First-principles data

Within r2SCAN + SOC, holes in SrGaGeH (P3m1) (remark: The undoped crystal's own electrons and holes change the coefficient by 10 μV/K or more up to 10¹⁸ per cm³ at 900 K, and the second set's often at heavier doping and lower temperature too. Those values hang on the gap, and on giving electrons and holes the same relaxation time. r2SCAN usually makes a gap too narrow. HSE06 gives these bands a gap of 0.97 eV) is found to have a Seebeck coefficient (1e+18 cm⁻³ doping, 600 K) of 524 μV K⁻¹, a Seebeck coefficient (1e+19 cm⁻³ doping, 600 K) of 332 μV K⁻¹, a Seebeck coefficient (1e+20 cm⁻³ doping, 600 K) of 165 μV K⁻¹ and a Seebeck coefficient (1e+21 cm⁻³ doping, 600 K) of 65 μV K⁻¹.
Holes in BN (P6$_3$/mmc) was studied in r2SCAN + SOC, where its Seebeck coefficient (1e+18 cm⁻³ doping, 600 K) equals 637 μV K⁻¹, its Seebeck coefficient (1e+19 cm⁻³ doping, 600 K) equals 439 μV K⁻¹, its Seebeck coefficient (1e+20 cm⁻³ doping, 600 K) equals 246 μV K⁻¹ and its Seebeck coefficient (1e+21 cm⁻³ doping, 600 K) equals 91 μV K⁻¹.
Electrons in RbZnBe$_3$F$_9$ (P$\bar{6}$c2) was studied in HSE06 + SOC, where its Seebeck coefficient (1e+18 cm⁻³ doping, 600 K) equals -518 μV K⁻¹, its Seebeck coefficient (1e+19 cm⁻³ doping, 600 K) equals -322 μV K⁻¹ and its Seebeck coefficient (1e+20 cm⁻³ doping, 600 K) equals -144 μV K⁻¹.
Within r2SCAN + SOC, electrons in GeSb$_2$Se$_4$ (R3m) (remark: The undoped crystal's own electrons and holes change the coefficient by 10 μV/K or more up to 10¹⁹ per cm³ at 300 K, up to 10²⁰ at 600 K and up to 10²⁰ at 900 K, and the second set's often at heavier doping and lower temperature too. Those values, of which some even have their sign reversed, hang on the gap, and on giving electrons and holes the same relaxation time. r2SCAN usually makes a gap too narrow. HSE06 gives these bands a gap of 0.08 eV) is found to have a Seebeck coefficient (1e+18 cm⁻³ doping, 600 K) of 25 μV K⁻¹, a Seebeck coefficient (1e+19 cm⁻³ doping, 600 K) of -22 μV K⁻¹, a Seebeck coefficient (1e+20 cm⁻³ doping, 600 K) of -146 μV K⁻¹ and a Seebeck coefficient (1e+21 cm⁻³ doping, 600 K) of -70 μV K⁻¹.
Within r2SCAN + SOC, holes in GaTe (R3m) (remark: The undoped crystal's own electrons and holes change the coefficient by 10 μV/K or more up to 10¹⁸ per cm³ at 600 K and up to 10¹⁹ at 900 K, and the second set's often at heavier doping and lower temperature too. Those values hang on the gap, and on giving electrons and holes the same relaxation time. r2SCAN usually makes a gap too narrow. HSE06 gives these bands a gap of 0.87 eV) is found to have a Seebeck coefficient (1e+18 cm⁻³ doping, 600 K) of 426 μV K⁻¹, a Seebeck coefficient (1e+19 cm⁻³ doping, 600 K) of 259 μV K⁻¹ and a Seebeck coefficient (1e+20 cm⁻³ doping, 600 K) of 105 μV K⁻¹.
Within r2SCAN + SOC, electrons in EuGe2-type SrGe$_2$ (remark: The undoped crystal's own electrons and holes change the coefficient by 10 μV/K or more up to 10²¹ per cm³ at 300 K, up to 10²¹ at 600 K and up to 10²¹ at 900 K, and the second set's often at heavier doping and lower temperature too. Those values hang on the overlap, and on giving electrons and holes the same relaxation time. r2SCAN can close a real gap. HSE06 gives these bands no gap) is found to have a Seebeck coefficient (1e+18 cm⁻³ doping, 600 K) of -31 μV K⁻¹, a Seebeck coefficient (1e+19 cm⁻³ doping, 600 K) of -32 μV K⁻¹, a Seebeck coefficient (1e+20 cm⁻³ doping, 600 K) of -39 μV K⁻¹ and a Seebeck coefficient (1e+21 cm⁻³ doping, 600 K) of -58 μV K⁻¹.
Within r2SCAN + SOC, holes in Ba5BiSbO2 (P4/mmm) (remark: The undoped crystal's own electrons and holes change the coefficient by 10 μV/K or more up to 10¹⁸ per cm³ at 600 K and up to 10¹⁹ at 900 K, and the second set's often at heavier doping and lower temperature too. Those values, of which some even have their sign reversed, hang on the gap, and on giving electrons and holes the same relaxation time. r2SCAN usually makes a gap too narrow. HSE06 gives these bands a gap of 0.52 eV) is found to have a Seebeck coefficient (1e+18 cm⁻³ doping, 600 K) of 261 μV K⁻¹, a Seebeck coefficient (1e+19 cm⁻³ doping, 600 K) of 266 μV K⁻¹, a Seebeck coefficient (1e+20 cm⁻³ doping, 600 K) of 131 μV K⁻¹ and a Seebeck coefficient (1e+21 cm⁻³ doping, 600 K) of 57 μV K⁻¹.
Within HSE06 + SOC, electrons in PdGeS$_3$ (C2/m) is found to have a Seebeck coefficient (1e+18 cm⁻³ doping, 600 K) of -607 μV K⁻¹, a Seebeck coefficient (1e+19 cm⁻³ doping, 600 K) of -410 μV K⁻¹, a Seebeck coefficient (1e+20 cm⁻³ doping, 600 K) of -224 μV K⁻¹ and a Seebeck coefficient (1e+21 cm⁻³ doping, 600 K) of -97 μV K⁻¹.
Electrons in CaCdGe (P$\bar{6}$2m) was studied in HSE06 + SOC, where its Seebeck coefficient (1e+18 cm⁻³ doping, 600 K) equals -49 μV K⁻¹, its Seebeck coefficient (1e+19 cm⁻³ doping, 600 K) equals -55 μV K⁻¹, its Seebeck coefficient (1e+20 cm⁻³ doping, 600 K) equals -102 μV K⁻¹ and its Seebeck coefficient (1e+21 cm⁻³ doping, 600 K) equals -82 μV K⁻¹.
Holes in YRh3C (Pm-3m) was studied in HSE06 + SOC, where its Seebeck coefficient (1e+18 cm⁻³ doping, 600 K) equals -14 μV K⁻¹, its Seebeck coefficient (1e+19 cm⁻³ doping, 600 K) equals -14 μV K⁻¹, its Seebeck coefficient (1e+20 cm⁻³ doping, 600 K) equals -12 μV K⁻¹ and its Seebeck coefficient (1e+21 cm⁻³ doping, 600 K) equals 38 μV K⁻¹.
Within HSE06 + SOC, holes in Mg$_2$ZnN$_2$ (C2/m) is found to have a Seebeck coefficient (1e+18 cm⁻³ doping, 600 K) of 810 μV K⁻¹, a Seebeck coefficient (1e+19 cm⁻³ doping, 600 K) of 611 μV K⁻¹, a Seebeck coefficient (1e+20 cm⁻³ doping, 600 K) of 413 μV K⁻¹ and a Seebeck coefficient (1e+21 cm⁻³ doping, 600 K) of 214 μV K⁻¹.
Within r2SCAN + SOC, holes in Ba$_2$ZnS$_3$ (Pnma) is found to have a Seebeck coefficient (1e+18 cm⁻³ doping, 600 K) of 657 μV K⁻¹, a Seebeck coefficient (1e+19 cm⁻³ doping, 600 K) of 459 μV K⁻¹, a Seebeck coefficient (1e+20 cm⁻³ doping, 600 K) of 267 μV K⁻¹ and a Seebeck coefficient (1e+21 cm⁻³ doping, 600 K) of 99 μV K⁻¹.
Within HSE06 + SOC, electrons in Ba$_2$SrMoO$_6$ (C2/m) is found to have a Seebeck coefficient (1e+18 cm⁻³ doping, 600 K) of -671 μV K⁻¹, a Seebeck coefficient (1e+19 cm⁻³ doping, 600 K) of -473 μV K⁻¹, a Seebeck coefficient (1e+20 cm⁻³ doping, 600 K) of -281 μV K⁻¹ and a Seebeck coefficient (1e+21 cm⁻³ doping, 600 K) of -116 μV K⁻¹.
Within HSE06 + SOC, electrons in Ti$_3$O$_5$(OH)$_2$ (C2/m) is found to have a Seebeck coefficient (1e+18 cm⁻³ doping, 600 K) of -732 μV K⁻¹, a Seebeck coefficient (1e+19 cm⁻³ doping, 600 K) of -534 μV K⁻¹, a Seebeck coefficient (1e+20 cm⁻³ doping, 600 K) of -335 μV K⁻¹ and a Seebeck coefficient (1e+21 cm⁻³ doping, 600 K) of -137 μV K⁻¹.
Electrons in ordered Hf$_{0.875}$Zr$_{0.125}$O$_2$ (I$\bar{4}$m2) was studied in HSE06 + SOC, where its Seebeck coefficient (1e+18 cm⁻³ doping, 600 K) equals -680 μV K⁻¹, its Seebeck coefficient (1e+19 cm⁻³ doping, 600 K) equals -482 μV K⁻¹, its Seebeck coefficient (1e+20 cm⁻³ doping, 600 K) equals -288 μV K⁻¹ and its Seebeck coefficient (1e+21 cm⁻³ doping, 600 K) equals -119 μV K⁻¹.
Electrons in Nb$_2$SbO$_7$F (Cmmm) was studied in HSE06 + SOC, where its Seebeck coefficient (1e+18 cm⁻³ doping, 600 K) equals -492 μV K⁻¹, its Seebeck coefficient (1e+19 cm⁻³ doping, 600 K) equals -303 μV K⁻¹, its Seebeck coefficient (1e+20 cm⁻³ doping, 600 K) equals -173 μV K⁻¹ and its Seebeck coefficient (1e+21 cm⁻³ doping, 600 K) equals -103 μV K⁻¹.